DFT results

With r²SCAN, we obtain for hexagonal YTeH (space group #194) a ΔHf of -1.31 eV/atom.
Calculations on orthorhombic RuMnP (space group #62) with r²SCAN yield a ΔHf of -0.67 eV/atom.
With r²SCANh, we obtain for rhombohedral PtSr5Se4 (space group #166) a ΔHf of -2.07 eV/atom.
With r²SCAN+D3(BJ)-ATM+SOC, we obtain for MgCd3Hg2Se6 (space group P3m1) a ΔHf of -0.70 eV/atom.
Calculations on scheelite-type ScVO4 (space group I41/a) with OFR2 yield a ΔHf of -2.99 eV/atom.
With r²SCAN+U, we obtain for monoclinic CuNaAsO4 (space group #14) a ΔHf of -1.50 eV/atom.
With HSE, we obtain for monoclinic Ag2SeO3 (space group #14) a ΔHf of -0.49 eV/atom. As measured, it has a formation enthalpy of -87.3 kcal/mol (298 K).
With r²SCAN+rVV10, we obtain for orthorhombic Ru2NdSi (space group #63) a ΔHf of -0.62 eV/atom.
With r²SCAN, we obtain for orthorhombic IrTi3N (space group #74) a ΔHf of -1.31 eV/atom.
With r²SCAN+rVV10, we obtain for Rb6Si2OS6 (space group P21/c) a ΔHf of -1.56 eV/atom.
With r²SCAN0, we obtain for rhombohedral LuNa3F6 (space group #146) a ΔHf of -3.60 eV/atom.
With RPA@r²SCAN, we obtain for ZrCo3Ge4 (space group Pm) a ΔHf of -0.18 eV/atom.
Calculations on monoclinic PuRb2O2Cl4 (space group #12) with r²SCAN+rVV10 yield a ΔHf of -2.35 eV/atom.
With r²SCAN, we obtain for rhombohedral SrZrB2O6 (space group #148) a ΔHf of -3.17 eV/atom.
With r²SCAN+rVV10, we obtain for trigonal Nb2CSe2 (space group #164) a ΔHf of -0.92 eV/atom.
Calculations on CaAgAl4Ge2 (space group R-3m) with PET-OMat-S (machine-learned potential) yield a ΔHf of -0.24 eV/atom.
With MS-B86bl, we obtain for ZrGe2 (space group P6222) a ΔHf of -0.61 eV/atom.
With r²SCAN, we obtain for tetragonal Ru2NiZr3 (space group #123) a ΔHf of -0.57 eV/atom.
With r²SCAN, we obtain for Ca5Mg4Ga (space group P4/mmm) a ΔHf of -0.16 eV/atom.
With r²SCAN+rVV10, we obtain for cubic AgSrBaSb (space group #216) a ΔHf of -0.82 eV/atom.
With r²SCAN+rVV10, we obtain for orthorhombic La2GeSe (space group #59) a ΔHf of -1.68 eV/atom.
Calculations on PbSn4S5 (space group I4) with HSE yield a ΔHf of -0.40 eV/atom.
Calculations on C4H8N10O4 (space group P21/c) with r²SCAN+rVV10 yield a ΔHf of -0.33 eV/atom.
Calculations on monoclinic Zn11NiTb (space group #12) with r²SCAN yield a ΔHf of -0.25 eV/atom.
With DFT-LDA, we obtain for Fe5Al (space group C2/m) (spins ferromagnetic) (remark: doubtful: it includes the strain energy of another functional's geometry) a ΔHf of -0.14 eV/atom.
With r²SCAN+U+rVV10, we obtain for trigonal SnCr2Rb3Br9 (space group #164) a ΔHf of -1.34 eV/atom.
With r²SCAN+rVV10, we obtain for Tb4N2Te3 (space group Pnna) a ΔHf of -1.85 eV/atom.
With r²SCAN, we obtain for rhombohedral SnAlTe (space group #166) a ΔHf of -0.27 eV/atom.
Calculations on orthorhombic ZrPbF6 (space group #67) with r²SCAN yield a ΔHf of -3.53 eV/atom.
With SCAN, we obtain for tetragonal NiCoPd2Ge2 (space group #115) (remark: doubtful: it includes the strain energy of another functional's geometry) a ΔHf of -0.41 eV/atom.
With GGA-PBEsol, we obtain for rhombohedral SnCr2FeO6 (space group #146) a ΔHf of -1.62 eV/atom.
With r²SCAN, we obtain for rhombohedral Ga2In5N3As4 (space group #160) a ΔHf of -0.02 eV/atom.